formula & symmetry & theory & DOS at the Fermi level (SOC included) [per eV per atom] \\
\hline
PaTc$_{2}$Ga & P4/mmm & r2SCAN & 0.95 \\